{"compound": "orthorhombic PdS2", "method": "HSE06+SOC", "largest principal hole effective mass [m₀]": 2.4, "m*_DOS,h [m₀]": 1.1, "300 K effective density of valence-band states N_V [cm⁻³]": 2.8e+19}